compound  space group  functional  AMSET electron drift mobility at T = 900 K [cm² V⁻¹ s⁻¹]  maximum n-type power factor at 900 K (AMSET) [μW/(cm K²)]  S (AMSET, n_e = 10¹⁹ cm⁻³, T = 900 K) [uV/K]  peak n-type ZT at 900 K with an assumed lattice thermal conductivity  AMSET-calculated n-type mobility at 900 K along the axis with the second-highest mobility [cm² V⁻¹ s⁻¹]  Fröhlich scattering rate for electrons in the pristine material at 900 K [per ps]
MgPo  P63mc  AMSET without the carriers' screening of phonons (r2SCAN's bands fitted to HSE06's, with spin-orbit coupling)  182  4.9  -154  0.35  176  84.5